Computed values

| Crystal | Space group | Theory | Remark | Result |
|---|---|---|---|---|
| CsGaCdCl6 | P312 | MS1 | - | unit cell volume (Z = 1) 295.8 Å³ |
| orthorhombic GaN$_{3}$Sc$_{2}$ | Immm | r²SCAN | - | cell volume V (12 atoms) 130.2 Å³; volume per atom 10.85 Å³ |
| NaCl-type BrNa | - | PET-MAD-S 1.6 (machine-learned potential) | - | volume of the conventional unit cell 210.6 Å³; number of atoms in the cell 8 |
| Ti4TaV3C4 | R3m | r2SCAN+SOC | - | unit cell volume (hexagonal axes, Z = 3) 445.5 Å³ |
| cubic Cu$_{2}$MgY | Fm$\bar{3}$m | LDA | - | unit cell volume (Z = 4) 270.9 Å³ |
| BaSn2 | P-3m1 | r²SCAN | - | unit cell volume 107.9 Å³; number of formula units Z 1 |
| hexagonal CrN$_{2}$ | P$\bar{6}$m2 | SCAN | - | unit cell volume (3 atoms) 23.26 Å³ |
| rhombohedral FeNaO$_{6}$Pb$_{2}$ | R3 | PBEsol | doubtful | unit cell volume (hexagonal axes, 30 atoms) 375.7 Å³ |
| tetragonal Al$_{2}$GaP$_{3}$ | I$\bar{4}$m2 | PBEsol | - | unit cell volume 244.3 Å³; number of formula units Z 2; volume per atom 20.36 Å³ |
| hexagonal Ge$_{2}$Mn$_{3}$Sn | P6/mmm | r²SCAN | - | unit cell volume (6 atoms) 97.00 Å³; volume per atom 16.17 Å³ |
| CsNaPdP2 | C2/m | r2SCAN+rVV10 | - | volume of the unit cell (Z = 4) 617.2 Å³ |
| hexagonal BaCaHP | P6$_{3}$mc | PBEsol | - | volume of the conventional unit cell (8 atoms) 204.6 Å³; volume per atom 25.57 Å³ |
| cubic Hf$_{7}$N$_{8}$ | Fm$\bar{3}$m | r²SCAN | - | conventional cell volume (Z = 4) 729.6 Å³ |
| monoclinic HfO$_{4}$Ti | C2 | MACE-MPA-0+D3(BJ) (machine-learned potential) | - | volume of the unit cell 154.5 Å³; number of atoms in the cell 12 |
| BaPtGeH | P3m1 | r²SCAN | - | cell volume V 84.24 Å³; number of atoms in the cell 4; volume per atom 21.06 Å³ |
| trigonal Mg$_{4}$O$_{8}$SiSn | P3m1 | TPSS | - | conventional cell volume 160.5 Å³; number of formula units Z 1 |
| NaIrS2 | R-3m | vdW-DF3-opt1 | - | cell volume V (hexagonal axes, 12 atoms) 211.7 Å³ |
| scheelite-type O$_{4}$RbRe | - | AM05 | - | cell volume (24 atoms) 477.6 Å³ |
| Bi4CoFe3O8(AsO4)4 | P-1 | r2SCAN+U | - | unit-cell volume (Z = 1) 464.0 Å³ |
| cubic TlY$_{3}$ | Pm$\bar{3}$m | r²SCAN | - | unit cell volume 114.6 Å³; number of formula units Z 1 |
| tetragonal CNRbS | P4/nmm | r2SCAN+rVV10 | - | cell volume (Z = 2) 190.3 Å³ |
| rhombohedral Mg$_{2}$O$_{6}$TeZn | R3 | r²SCAN | - | volume of the conventional unit cell (hexagonal axes) 320.4 Å³; number of formula units Z 3; volume per atom 10.68 Å³ |
| rhombohedral Br$_{3}$HgK | R$\bar{3}$c | PBE | - | unit cell volume (hexagonal axes, 30 atoms) 1021 Å³ |
| monoclinic CSn$_{2}$ | P2$_{1}$ | r²SCAN | - | unit cell volume (48 atoms) 1400 Å³ |